With HSE06, we obtain for MgLiKCl4 (space group P2_1/m, No. 11) a calculated bandgap of 6.30 eV. With r²SCAN with spin–orbit coupling, we obtain for Zr3Ni4Bi2Sb2 (space group I-42m) (remark: The undoped crystal's own electrons and holes change the coefficient by 10 μV/K or more up to 10¹⁸ per cm³ at 600 K and up to 10¹⁹ at 900 K, and the second set's often at heavier doping and lower temperature too. Those values, of which some even have their sign reversed, hang on the gap, and on giving electrons and holes the same relaxation time. HSE06 gives these bands a gap of 0.59 eV) an undoped electrical conductivity over relaxation time along the a axis at room temperature of 6.2e-05 ×10¹⁸ per Ω m s, an undoped electrical conductivity over relaxation time along the a axis at 600 K of 0.041 ×10¹⁸ per Ω m s, an undoped electrical conductivity over relaxation time along the a axis at 900 K of 0.44 ×10¹⁸ per Ω m s, an intrinsic c-axis conductivity normalised by the relaxation time τ at room temperature of 3e-05 ×10¹⁸ per Ω m s, an intrinsic c-axis conductivity normalised by the relaxation time τ at 600 K of 0.025 ×10¹⁸ per Ω m s and an intrinsic c-axis conductivity normalised by the relaxation time τ at 900 K of 0.32 ×10¹⁸ per Ω m s. Calculations on sinoite (disilicon dinitride oxide) with revTPSS yield a calculated bandgap of 5.19 eV. With PBEsol, we obtain for Ba4SI3 (space group P2/c) an incompressibility of 29 GPa. Calculations on In2RbK3Sb2 (space group Pm, No. 6) with r2SCAN yield an incompressibility of 15 GPa. Calculations on SnAgGe2Se4 (space group Fmm2, No. 42) with r2SCAN yield an E_form of -0.22 eV per atom. Calculations on a (100)-oriented PrSiP3 surface (space group Pna2_1, No. 33) (terminated by 2 P, with Si beneath) with r2SCAN yield a surface energy per unit area of 0.72 J m-2. With r2SCAN, we obtain for Ru2CaBa3O9 (space group P-3m1, No. 164) (at a temperature of 600 K) a lattice contribution to the thermal conductivity along a within one grain of size 100 nm of 1.9 W/(m K), a lattice thermal conductivity κ_L of an individual 100 nm crystallite along the b axis of 1.9 W/(m K) and a c-axis lattice thermal conductivity of a single 100 nm grain of 1.7 W/(m K).